Crystal	Symmetry	Case	Functional	Result
Zn19Hf20N40	Cm	-	r²SCAN	cell volume per atom 12.2 A^3/atom
Tb4Sb3	I-43d	-	r2SCAN+rVV10	interband contribution to ε_2 at 3 eV 12; interband contribution to ε_2 at 5 eV 11
ScZr3C2S2	P3m1	-	r²SCAN	sulfur 3p occupation number per atom 4.7; E_F-referenced center of mass of the occupied S 3p partial DOS -4.78 eV
Ge2ON2	Cmc2_1	point defect O(N), in equilibrium with the phases into which the crystal would decompose	r2SCAN with HSE06 band edges	formation energy (E_F = E_g/2) 0.45 eV
ScPSe4	C2/m	-	r2SCAN+rVV10	modulus of rigidity 12.2 GPa; Young modulus 31.4 GPa; Poisson's ratio σ 0.28; mass density 4.20 g/cm³; bulk modulus 21.0 GPa; A^U 4.4
Li2AmBr6	P-31m	-	r2SCAN+rVV10	⟨V_Bader⟩(Li) 3.8 Å^3; ⟨V_Bader⟩(Am) 19.1 Å^3; ⟨V_Bader⟩(Br) 37.4 Å^3
RbTlHg2Br8	P-1	-	r2SCAN+rVV10	nearest-neighbour Hg–Br distance 2.54 Å; nearest-neighbour Tl–Br distance 2.62 Å; nearest-neighbour Rb–Br distance 3.38 Å
BaCaSnSb2	Cmc2_1	-	r2SCAN+rVV10	cell volume per atom 34.9 A^3/atom
GdPtF7	P2_1/c	-	r²SCAN	Pugh ratio (K/G) 1.75; longitudinal acoustic velocity 3.88 km/s; transverse speed of sound 2.21 km/s; Debye sound velocity v_D 2.45 km/s; Debye temperature T_D 300 K; κ_ph,min 0.78 W/m·K
ZrWMo2Si8	P4/mmm	-	PET-OMat-S (machine-learned potential)	Hill-averaged shear modulus G_H 132.7 GPa; Young's modulus (Voigt–Reuss–Hill average) 319.4 GPa; elastic stiffness c11 304.0 GPa; elastic stiffness c12 132.2 GPa; elastic stiffness c13 85.12 GPa; elastic stiffness c33 406.0 GPa
CoPdAl2	P4/mmm	-	r²SCAN	formation energy per atom -0.68 eV atom⁻¹
Sc2BiS	R3m	-	r²SCAN	R(450 nm) 42 %; R(550 nm) 47 %; R(633 nm) 53 %; R(650 nm) 54 %
BaBiAs2	C2/m	-	r2SCAN+rVV10	elastic constant C11 62.4 GPa; elastic constant C12 21.7 GPa; elastic constant C13 25.7 GPa; elastic constant C22 70.9 GPa; elastic constant C23 12.6 GPa; elastic constant C33 74.0 GPa
WO3	P-421m	+1.5% biaxial strain in the (001) plane	PBEsol	lowest ω_opt(Γ) (< 0 if imaginary) 54.71 cm^-1
RaGdCuSe3	Cmcm	-	r2SCAN+rVV10	gadolinium 5d occupation number per atom 1.9; gadolinium 4f occupation number per atom 7.1; Gd 4f-band center vs. VBM (occupied states) -4.89 eV; copper 3d occupation number per atom 9.8; Cu 3d-band center vs. VBM (occupied states) -1.73 eV; selenium 4p occupation number per atom 5.0
Cu3Ag	C2/m	-	r²SCAN	real part of the relative permittivity at 633 nm -12; imaginary permittivity ε″ at 633 nm 7.5